tetragonal Sr2TiO3F2 (P4/nmm), Al at the Ti position (Al_{Ti}) by r2SCAN with HSE06 band edges (remark: further charges may be stable) → unpaired electrons (charge 0) 1, unpaired electrons (charge -1) 0.00
Ca2V2O7 (C2/m), F on O's site, site 4i at 0.39 0 0.71 by r2SCAN with HSE06 band edges (remark: further charges may be stable) → unpaired electrons (charge +1) 0.00, unpaired electrons (charge 0) 1